Computed values

[r²SCAN] LaYO3 (space group C2/m): volume of the conventional unit cell (Z = 4) = 298.0 Å³
[r²SCAN] Li3Al3SiO8 (space group R-3m): volume of the conventional unit cell (hexagonal axes) = 379.3 Å³, number of atoms in the cell = 45
[HSEsol] BaAg4Te3 (space group P4/mmm): volume of the conventional unit cell (Z = 1) = 213.6 Å³, volume per atom = 26.70 Å³
[r2SCAN+rVV10] Cs2Ce2SnS6 (space group C2/m): volume of the conventional unit cell (Z = 2) = 711.7 Å³
[r2SCAN+D3] Na2SO3 (space group P-3): volume of the conventional unit cell = 151.9 Å³, number of formula units Z = 2
[PET-MAD-S 1.6 (machine-learned potential)] YGe3 (space group Cmcm): volume of the conventional unit cell = 330.1 Å³, number of formula units Z = 4
[r2SCAN+rVV10] ZnInAl2AsSe4 (space group C2): volume of the conventional unit cell (36 atoms) = 888.1 Å³
[r²SCAN] Mo4N3 (space group I4/mmm): volume of the conventional unit cell (14 atoms) = 154.1 Å³
[r²SCAN] Nb3C (space group C2/m): volume of the conventional unit cell = 2414 Å³, number of formula units Z = 40, volume per atom = 15.09 Å³
[PET-OMATPES (a learned potential that was trained on r2SCAN), at its own relaxed structure and not DFT's] Y5Pb3 (space group P63/mcm): volume of the conventional unit cell = 469.1 Å³, number of formula units Z = 2, volume per atom = 29.32 Å³
[r2SCAN+rVV10] Ba2YbCl6 (space group P-3m1): volume of the conventional unit cell = 266.3 Å³, number of atoms in the cell = 9
[GGA-PBEsol] PbCd2SeTe2 (space group Imm2): volume of the conventional unit cell = 428.8 Å³, number of formula units Z = 2